First-principles data

When SrPtAl (Pbcm) is calculated with r2SCAN meta-GGA, the interband contribution to ε2 at 0.5 eV is 47, the interband contribution to ε2 at 0.75 eV is 28, the interband contribution to ε2 at 1 eV is 18, the interband contribution to ε2 at 1.25 eV is 14, the interband contribution to ε2 at 1.5 eV is 14 and the interband contribution to ε2 at 2 eV is 16.